Calculated properties

Ba2PbBiO6 (space group C2/m), start: PBEsol by G0W0@PBEsol → Fermi-level renormalisation factor Z from one-shot GW on PBEsol 0.655, band narrowing at EF from PBEsol to G0W0 -19 %, occupied quasiparticle bandwidth from one-shot GW on PBEsol 9.01 eV